| Compound | Space group | Case | expt. | Theory | Sommerfeld coefficient [mJ/(mol K²)] |
|---|---|---|---|---|---|
| Fe6PtNi | Fm-3m | +0.75% biaxial strain in the (110) plane | - | PBEsol+DMFT | 158.32 |
| PtRu | P4/nmm | - | - | PBEsol+DMFT | 4.492 |
| Ti6IrCo | I4/mmm | +2.25% shear strain between [110] and [001] | - | PBEsol+DMFT | 36.424 |
| GaNiCoTa | P4₂/mmc | - | - | PBEsol+DMFT | 11.664 |
| TiZrBSe | R3m | - | - | PBEsol+DMFT | 4.796 |
| AlOsMoLi | F4̄3m | - | - | PBEsol+DMFT | 0.892 |
| HfTiGe2Te2 | P4mm | - | - | PBEsol+DMFT | 2.808 |
| NiCuLaP₂ | I4̄m2 | - | - | PBEsol+DMFT | 5.980 |
| AlNiPdHf | F4̄3m | - | - | PBEsol+DMFT | 6.796 |
| Ru₄WTi₅ | P4/mmm | at a pressure of 4 GPa | - | PBEsol+DMFT | 12.88 |
| ZrCo2P2 | P-3m1 | +3% uniaxial strain along [11-20] | - | PBEsol+DMFT | 14.575 |
| IrCo7Ni2 | C2/m | (100) surface, 6.2 Å film | - | PBEsol+DMFT | 255.2 |
| Ru₂Mo | - | thin film exposing the (0001) face, thickness ~13 Å, Co replacing the outermost Ru atoms | - | PBEsol+DMFT | 15.225 |
| ordered Zr₃.₅Ti₀.₅CoAg₃ | I4mm | - | - | PBEsol+DMFT | 27.392 |
| RuC₂ | Pmmn | - | - | PBEsol+DMFT | 5.985 |
| Mo₂AsN | Pmm2 | - | - | PBEsol+DMFT | 6.972 |
| NiCo₂V | R3̄m | (0001) face, 6.0 Å slab | - | PBEsol+DMFT | 28.460 |
| RuCr | Pm3̄m | - | - | PBEsol+DMFT | 21.98 |
| CoCu₃ | Immm | - | - | PBEsol+DMFT | 60.24 |
| TiSc₂O | P6₃/mmc | in the Sc₂ZrO lattice | - | PBEsol+DMFT | 14.068 |
| BaFe2PAs | I4mm | - | - | PBEsol+DMFT | 9.645 |
| Ti3Co4Ag | P3m1 | - | - | PBEsol+DMFT | 79.776 |
| niobium disulfide (NbS2) | P6₃mc | - | NbS2 (phase not stated): Sommerfeld coefficient = 10.71 mJ/(mol K²) | PBEsol+DMFT | 5.346 |
| Mo₂TaN₃ | R32 | - | - | PBEsol+DMFT | 8.682 |
| RuSc₆Te₂ | P6̄2m | - | - | PBEsol+DMFT | 22.005 |
| Ta₈V | I4/mmm | - | - | PBEsol+DMFT | 31.338 |
| Co₆Ti₅Sc | Immm | (001) face, 6.3 Å slab | - | PBEsol+DMFT | 34.25 |
| Ga₂PdRh₃ | P2/m | - | - | PBEsol+DMFT | 10.284 |
| Bi₄Ni₃PdZr₃ | Pm | - | - | PBEsol+DMFT | 14.84 |
| ScCo3Al4 | Im-3m | - | - | PBEsol+DMFT | 27.208 |
| ScNi4Cu | F-43m | - | - | PBEsol+DMFT | 30.468 |
| FeNb₂ | I4/mcm | (100) face, 6.0 Å slab | - | PBEsol+DMFT | 23.661 |